formula  symmetry  functional  result
Y5Te7  C2/m, monoclinic  PBEsol  unit-cell volume (24 atoms) 739.8 Å³
Al5Cd3Ac2  P-4m2, tetragonal  r²SCAN  unit-cell volume (Z = 1) 237.6 Å³
double perovskite NbYBa2O6  -  PBE  unit-cell volume 614.7 Å³; number of formula units Z 4; volume per atom 15.37 Å³
In5Ga3N8  C222  PBEsol  unit-cell volume 366.3 Å³; number of formula units Z 2